Calculated properties

## Te2MoO9 [P4/mmm]
MACE-MPA-0 (machine-learned potential) results
volume of the unit cell (12 atoms): 168.9 Å³

## Li2BiNbO6 [No. 83]
r²SCAN+SOC results
volume of the unit cell (Z = 1): 120.2 Å³

## Ca2GdSbO6 [No. 7]
r²SCAN results
volume of the unit cell: 263.4 Å³
number of atoms in the cell: 20
volume per atom: 13.17 Å³

## Sc2AuGa3 [P3m1]
PET-MAD-S 1.6 (machine-learned potential) results
volume of the unit cell (Z = 1): 109.8 Å³

## monoclinic K2TeI6
PBE results
volume of the unit cell: 820.4 Å³
number of atoms in the cell: 18

## ScTaNi4Ga2 [P-6m2]
PBEsol results
volume of the unit cell (8 atoms): 108.7 Å³

## In2NSb [No. 160]
PET-OMAD-S (machine-learned potential) results
volume of the unit cell (hexagonal axes, Z = 3): 283.6 Å³
volume per atom: 23.63 Å³

## HoBeSiH [No. 129]
r²SCAN results
volume of the unit cell (Z = 2): 104.2 Å³

## Zr2Ti [No. 62]
r²SCAN results
volume of the unit cell: 257.9 Å³
number of formula units Z: 4

## Pt2Ni8Ga [C2/m]
PET-OMat-S (machine-learned potential) results
volume of the unit cell (Z = 2): 263.2 Å³

## CaAg2Ge2 [No. 139]
PBEsol results
volume of the unit cell: 198.7 Å³
number of formula units Z: 2
volume per atom: 19.87 Å³

## Ga2GeO5 [No. 58]
HSE06 results
volume of the unit cell: 394.2 Å³
number of formula units Z: 4
volume per atom: 12.32 Å³

## NbMnB [No. 189]
PBEsol results
volume of the unit cell (Z = 3): 97.80 Å³
volume per atom: 10.87 Å³

## Ag2Zn3Ga3 [R32]
PBEsol results
volume of the unit cell (hexagonal axes, Z = 3): 378.3 Å³

## CuSn2 [No. 12]
r²SCAN results
volume of the unit cell: 249.2 Å³
number of atoms in the cell: 12

## RuOs3 [P63/mmc]
revTPSS results
volume of the unit cell: 110.0 Å³
number of formula units Z: 2
volume per atom: 13.75 Å³

## SrAg3Ga [No. 107]
PBEsol results
volume of the unit cell (Z = 2): 219.8 Å³

## Sr4Cu3NiGe2Si2 [No. 42]
PBEsol results
volume of the unit cell: 1016 Å³
number of formula units Z: 4
volume per atom: 21.16 Å³

## MnO2 [No. 205]
r²SCAN+U results
volume of the unit cell (Z = 4): 103.0 Å³

## α-quartz GeO2 [No. 152]
rigid-ion Morse (force field) results
volume of the unit cell: 149.6 Å³
number of atoms in the cell: 9

## Cs2AlH5 [No. 123]
r²SCANh results
volume of the unit cell: 158.4 Å³
number of atoms in the cell: 8

## Si4S7O [No. 1]
HSE06 results
volume of the unit cell: 261.0 Å³
number of formula units Z: 1

## LiTi2As3 [No. 115]
rSCAN results
volume of the unit cell (6 atoms): 97.76 Å³

## Ga3B2NSb4 [No. 160]
PBEsol results
volume of the unit cell (hexagonal axes): 613.0 Å³
number of formula units Z: 3
volume per atom: 20.43 Å³